At the r2SCAN meta-GGA level, cubic Cr$_2$AgSe$_4$ [Fd$\bar{3}$m, cubic] shows a net magnetic moment μ of 0.77 μB per atom. According to r2SCAN meta-GGA, tetragonal IrLa$_5$S$_4$ [I4/mmm, tetragonal] has a net magnetic moment μ of 0.00 μB per atom. According to HSE06 hybrid DFT, rhombohedral ordered Sr$_{1.75}$Ca$_{0.25}$MnFeO$_6$ [R3m, rhombohedral] has a calculated bandgap E$_g$ for a single spin orientation of 2.05 eV. According to r²SCAN+rVV10, I-43m Pd16S7(110) on Fd-3m HfMo2(110) has a separation work of 4.35 J/m², a minimum interfacial distance of 2.37 Å and a work function difference (Pd$_{16}$S$_7$ minus HfMo$_2$) of 0.983 eV. At the r²SCAN+rVV10 level, CsBaVS4 [Pnma] shows a one-dimensional r.m.s. amplitude of vibration of cesium atoms at 0 K of 0.050 Å, a one-dimensional r.m.s. amplitude of vibration of barium atoms at 0 K of 0.043 Å, a one-dimensional r.m.s. amplitude of vibration of vanadium atoms at 0 K of 0.045 Å and a one-dimensional r.m.s. amplitude of vibration of sulfur atoms at 0 K of 0.061 Å. According to r²SCAN-L, rhombohedral Mo$_3$Ti$_2$ [R$\bar{3}$m, rhombohedral] (on the lattice of V2Mo3) has an electronic DOS in a window of about ±0.2 eV centered on the Fermi energy of 0.881 states/eV per atom. At the r2SCAN meta-GGA level, Mg2Ir3Sn [R-3m] shows an Ir–Sn nearest-neighbor distance of 2.60 Å and a first-neighbor distance r(Mg–Mg) of 3.00 Å. According to PBEsol+DMFT, Co2CuAl4 [C2/m] has a largest screened d-shell local moment in the paramagnetic phase of 0.332 μB, a maximum equal-time d-shell moment of 1.392 μB and a mass enhancement m*/m of 1.508. According to r2SCAN meta-GGA, La2IrGa [P21/m] has an Ir–Ga nearest-neighbor distance of 2.71 Å and a La–Ir nearest-neighbor distance of 2.90 Å. At the r²SCAN+U level, monoclinic V$_4$MnO$_5$ [C2/m, monoclinic] shows a rigidity modulus of 98 GPa and an elastic modulus (E) of 249 GPa. According to r2SCAN meta-GGA, Ba2MnZn2As2O2 [I4/mmm] (spins alternating (101) planes) (remark: doubtful: it includes the strain energy of another functional's geometry) has an energy relative to the FM-initialized state of 29.42 meV per Mn atom. According to r²SCAN+rVV10, triclinic C$_{14}$H$_{14}$CdCl$_2$N$_2$O [P$\bar{1}$, triclinic] has a number of electrons in occupied 2p states per C atom of 2.8, an occupied C 2p band center relative to the valence band maximum of -5.04 eV, a number of electrons in occupied 2p states per O atom of 4.1, an occupied O 2p band center relative to the valence band maximum of -4.90 eV, a number of electrons in occupied 3p states per Cl atom of 5.7 and an occupied Cl 3p band center relative to the valence band maximum of -1.54 eV. Experimentally, Hf0.5Ti0.5O2 (orthorhombic, Pbcn) has an optical gap of 3.42 eV (nanostructure, nanocrystalline sputtered film, allowed indirect transition, optical transmission). At the HSE06 hybrid DFT level, tetragonal ordered Hf$_{0.5}$Ti$_{0.5}$O$_2$ [P4/nmm, tetragonal] (on the lattice of HfZrO4) shows a calculated band gap E$_g$ of 2.62 eV. According to rVV10, a sheet of BiSbSeTe2 [Cm] (1 layer) has a cleavage energy of 0.42 J/m². At the HSE06 hybrid DFT level, NiAs-type PtSn [P63/mmc] shows a lowest optical phonon frequency at Γ (imaginary shown as negative) of 78.58 1/cm. According to r2SCAN meta-GGA, Ag2HfF6 [P-62m] has a largest longitudinal piezoelectric stress constant of 0.31 C/m2, a largest longitudinal piezoelectric charge coefficient of 9.6 pC/N, a largest shear component of the piezoelectric strain tensor of 19.3 pC/N, an absolute value of the hydrostatic piezoelectric modulus d$_h$ of 0.0 pC/N, a maximum longitudinal g coefficient of 135 mV m/N and a highest thickness coupling coefficient k_t² of 1.2 %. At the MGGAC level, cubic AgNiTe [F$\bar{4}$3m, cubic] shows an electronic DOS in a window of about ±0.2 eV centered on the Fermi energy of 0.633 states/eV per atom and an average Fermi velocity of 5.132 10⁵ m/s. At the r²SCAN+U level, rhombohedral NpNiAg$_2$O$_6$ [R$\bar{3}$, rhombohedral] shows an Ag-projected spin moment magnitude from a calculation with spin-orbit coupling of 0.14 μB, a Ni-projected spin moment magnitude from a calculation with spin-orbit coupling of 1.60 μB, a Np-projected spin moment magnitude from a calculation with spin-orbit coupling of 0.25 μB and a net spin magnetic moment including spin–orbit interaction of 1.04 μB per formula unit. At the HSE06 hybrid DFT level, monoclinic C$_{15}$H$_{14}$ClN$_5$O$_4$ [C2/c, monoclinic] shows a calculated minimum direct band gap of 3.44 eV and a calculated E$_g$^SOC of 3.44 eV. According to r²SCAN+U, rhombohedral V$_4$Pd$_3$CaO$_{12}$ [R$\bar{3}$, rhombohedral] has a number of electrons in occupied 4d states per Pd atom of 8.5, a normalized first moment of the occupied Pd 4d projected density of states about E$_F$ of -2.08 eV, a number of electrons in occupied 3d states per V atom of 2.9, a normalized first moment of the occupied V 3d projected density of states about E$_F$ of -3.79 eV, a number of electrons in occupied 2p states per O atom of 4.9 and a normalized first moment of the occupied O 2p projected density of states about E$_F$ of -4.40 eV. At the r²SCAN+rVV10 with HSE06 band edges level, a bilayer with PtS$_2$ on top of MoSeS shows a band offset CBM(PtS$_2$) − CBM(MoSeS) of 0.0876 eV. According to r2SCAN meta-GGA, cubic AlRhTiMg [F$\bar{4}$3m, cubic] (on the lattice of MgTiRhGa) has a mean nearest-neighbor separation of 2.686 Å and a ⟨d⟩ from the Al site to its 8 NNs of 2.686 Å. According to r2SCAN meta-GGA, orthorhombic Cs$_2$SiAs$_2$ [Ibam, orthorhombic] has an ε(0) of 9.5. According to Meep, on r²SCAN+rVV10 with the gap of HSE06, monoclinic Hg$_4$As$_6$O$_{11}$ [C2/c, monoclinic] has an extinction ratio of the wire-grid polariser at a wavelength of 193 nm of 33.2 dB and a wire-grid transmittance T at λ = 193 nm of 29 %.